DFT results

compound, space group, system, experiment, method, remark, result
Ca4Ag3Ga, P4/mmm, -, -, r2SCAN meta-GGA, -, mean Bader basin volume (Ca) 15.0 Å³; mean Bader basin volume (Ag) 34.6 Å³; mean Bader basin volume (Ga) 34.8 Å³
rock-salt ZrN, Fm-3m, "(001) surface, 20.5 Å film", ZrN (Fm-3m): work function 3.9 eV, r2SCAN meta-GGA, -, work function 2.07 eV
Mg2HfSn, P4/mmm, -, -, r2SCAN meta-GGA, -, mean Bader basin volume (Mg) 7.0 Å³; mean Bader basin volume (Hf) 30.9 Å³; mean Bader basin volume (Sn) 38.6 Å³
BaGeReO6, P312, -, -, r2SCAN shifted to the HSE06 gap, -, calculated onset above band gap 0.18 eV; onset of direct absorption at 10 per μm 2.40 eV; direct absorption at 589 nm 0.00 per μm; efficiency of an ideal solar cell 0.5 μm thick by direct absorption 15.5 %
SrIn2CrF8, P-1, -, -, r2SCAN+U, -, elastic constant (C45) 0.8 GPa; elastic constant (C46) 10.2 GPa; elastic constant (C56) 4.5 GPa
Ni5(Se2O5)2(HSeO3)2Cl4, C2/c, -, -, r2SCAN+U shifted to the HSE06 gap, -, refractive index at long wavelengths 1.84; electronic permittivity 3.38; refractive index at 589 nm 1.88; birefringence at long wavelengths 0.103; birefringence at 589 nm 0.114; Abbe number 30
rock-salt TaC, Fm-3m, -, -, LDA (VWN), -, density of states within about 0.2 eV of the Fermi level 0.318 states/eV per atom; mean Fermi velocity 9.361 10⁵ m/s
Na2TlCdF8, Pmmm, -, -, HSE06 hybrid DFT, -, calculated gap of one spin 5.02 eV
(111) SrCaCuSi3 surface, Fmmm, "terminated by 2 Si, with SrCa beneath", -, r2SCAN meta-GGA, -, tensile surface stress averaged over directions 0.7 N/m
La4GeTe3, Cmmm, -, -, r2SCAN meta-GGA, -, volume 33.7 Å³ per atom
AlAg2Cu5, C2/m, -, -, DFT (PBEsol), -, density of states within about 0.2 eV of the Fermi level 0.307 states/eV per atom
weberite-type Y3TaO7, C222_1, -, -, r2SCAN meta-GGA, -, density 6.35 g/cm³; energy above competing phases -12 meV/atom; cohesive energy 7.37 eV/atom
amorphous In59Sn24Ge17 oxide, -, -, -, r2SCAN with HSE06's shift, a learned potential made the glass, refractive index at 633 nm 2.078
CaMnIn5, P4/mmm, -, -, r2SCAN meta-GGA, -, absorption of a small sphere in water (400 to 700 nm) 12 μm²/μm³; absorption of a small sphere in water (700 to 1350 nm) 3.5 μm²/μm³
C15H9N3O2, P-1, -, -, r2SCAN+rVV10 shifted to the HSE06 gap, -, refractive index at long wavelengths 1.96; electronic permittivity 3.86; refractive index at 589 nm 2.09; birefringence at long wavelengths 0.688; birefringence at 589 nm 0.876; Abbe number 8.7
MgHgS2, Pmn2_1, -, -, r2SCAN meta-GGA, -, highest zone-centre vibration of the computed cell 350.2 cm⁻¹